Calculations on orthorhombic Ni2AgCu5 (space group Pmm2, No. 25) with PBEsol yield a cell volume of 93.83 Å³ and a number of formula units Z of 1.

Calculations on trigonal Cs2Ge3Te4 (space group P-3, No. 147) with r2SCAN+rVV10 yield a volume of the conventional unit cell (Z = 2) of 706.5 Å³.

Calculations on monoclinic Sn3C2Ge (space group Cm, No. 8) with PBEsol yield a cell volume V of 233.0 Å³ and a number of formula units Z of 2.

Calculations on chalcopyrite CuGaSe2 with LDA yield a volume of the unit cell (Z = 4) of 343.4 Å³ and a volume per atom of 21.46 Å³.

Calculations on trigonal SrHfP2O8 (space group P-3m1, No. 164) with HSE06 yield a volume of the conventional unit cell (12 atoms) of 168.0 Å³.

With AM05, we obtain for cubic TaMo3 (space group Pm-3n, No. 223) a unit cell volume of 128.6 Å³ and a number of formula units Z of 2.

Calculations on tetragonal NaCuSe (space group P4/nmm, No. 129) with r2SCAN+rVV10 yield a conventional cell volume (Z = 2) of 109.6 Å³.

Calculations on Ba4SrO5 (space group I4/m) with HSE06 yield a cell volume V of 407.2 Å³ and a number of atoms in the cell of 20.

Calculations on orthorhombic TiMo (space group Cmme, No. 67) with LDA yield a cell volume V (8 atoms) of 122.9 Å³ and a volume per atom of 15.37 Å³.

Calculations on Ag3Ga (space group Pm-3m) with HSE06 yield a cell volume (Z = 1) of 69.16 Å³.

With SevenNet-0 (machine-learned potential), we obtain for cubic Ga2PAs (space group F-43m, No. 216) a unit cell volume of 1421 Å³ and a number of formula units Z of 16.

With r2SCAN, we obtain for monoclinic InAlBAs3 (space group Pm, No. 6) a volume of the conventional unit cell (Z = 2) of 255.4 Å³.